Calculated properties

BaZnF4 (Cmc21), K on Ba's site, in the growth that favours it most; r2SCAN with HSE06 band edges (remark: further charges may be stable); defect formation energy at the valence band maximum (q = -1) 2.38 eV
monoclinic La2O6TiZn (P21/c, #14), V_{Zn} defect, in the growth regime where the defect forms most readily; r2SCAN with HSE06 band edges (remark: further charges may be stable); defect formation energy at the valence band maximum (q = +4) 1.73 eV; defect formation energy at the valence band maximum (q = +2) 2.09 eV; defect formation energy at the valence band maximum (q = +1) 3.06 eV; defect formation energy at the valence band maximum (q = 0) 4.04 eV; defect formation energy at the valence band maximum (q = -2) 5.11 eV
monoclinic Ge7Si9 (Pm, #6), P_{Ge} defect, 1b (0.38 0.5 1.0), allowed μi giving the lowest defect E_form; r2SCAN with HSE06 band edges (remark: further charges may be stable); defect formation energy at the valence band maximum (q = +1) 0.03 eV; defect formation energy at the valence band maximum (q = 0) 0.99 eV
monoclinic Bi10O24Se3 (C2, #5), N_{O} defect, Wyckoff 4c, x = 0.17, y = 0.74, z = 0.97, at equilibrium with the competing phases the host would decompose into; r2SCAN with HSE06 band edges; defect formation energy at the valence band maximum (q = +1) 3.61 eV; defect formation energy at the valence band maximum (q = 0) 4.71 eV; defect formation energy at the valence band maximum (q = -1) 5.95 eV
rhombohedral Ca4NiO6 (R-3c, #167), Ca_{i} defect, at the chemical potentials of the host's decomposition phases; r2SCAN with HSE06 band edges (remark: further charges may be stable); defect formation energy at the valence band maximum (q = +2) 2.17 eV; defect formation energy at the valence band maximum (q = +1) 4.05 eV
wurtzite BeTe, Be_{i} defect, in the growth regime where the defect forms most readily; r2SCAN with HSE06 band edges; defect formation energy at the valence band maximum (q = +2) 1.15 eV; defect formation energy at the valence band maximum (q = +1) 2.37 eV; defect formation energy at the valence band maximum (q = 0) 4.11 eV; defect formation energy at the valence band maximum (q = -1) 6.18 eV; defect formation energy at the valence band maximum (q = -2) 8.88 eV; defect formation energy at the valence band maximum (q = -3) 11.79 eV
trigonal BaO6Ta2 (P-31m, #162), V_{O} defect, in the growth regime where the defect forms most readily; r2SCAN with HSE06 band edges; defect formation energy at the valence band maximum (q = +2) -5.52 eV; defect formation energy at the valence band maximum (q = +1) -1.85 eV; defect formation energy at the valence band maximum (q = 0) 1.92 eV; defect formation energy at the valence band maximum (q = -1) 6.73 eV; defect formation energy at the valence band maximum (q = -2) 12.13 eV
monoclinic In5RbS8 (C2/m, #12), V_{Rb} defect, in the growth regime where the defect forms most readily; r2SCAN with HSE06 band edges (remark: further charges may be stable); defect formation energy at the valence band maximum (q = 0) 1.05 eV; defect formation energy at the valence band maximum (q = -1) 1.53 eV
2H-S2W, W_{i} defect, in the growth regime where the defect forms most readily; r2SCAN+rVV10 with HSE06 band edges; defect formation energy at the valence band maximum (q = +4) 5.16 eV; defect formation energy at the valence band maximum (q = +3) 4.33 eV; defect formation energy at the valence band maximum (q = +2) 4.52 eV; defect formation energy at the valence band maximum (q = +1) 5.17 eV; defect formation energy at the valence band maximum (q = 0) 6.14 eV; defect formation energy at the valence band maximum (q = -1) 7.25 eV
monoclinic Ga2S3 (Cc, #9), Ga_{S} defect, 4a site (0.2, 0.09, 0.63), most favorable growth conditions for the defect; r2SCAN with HSE06 band edges (remark: further charges may be stable); defect formation energy at the valence band maximum (q = -3) 10.10 eV
monoclinic FNaO4PY (C2/m, #12), S_{F} defect, in the growth regime where the defect forms most readily; r2SCAN with HSE06 band edges (remark: further charges may be stable); defect formation energy at the valence band maximum (q = +3) -2.67 eV; defect formation energy at the valence band maximum (q = +2) -1.29 eV; defect formation energy at the valence band maximum (q = 0) 3.03 eV; defect formation energy at the valence band maximum (q = -1) 6.34 eV
zinc-blende GaN (F-43m, #216), O_{N} defect, in the growth regime where the defect forms most readily; r2SCAN with HSE06 band edges (remark: further charges may be stable); defect formation energy at the valence band maximum (q = +1) -1.85 eV; defect formation energy at the valence band maximum (q = 0) 1.12 eV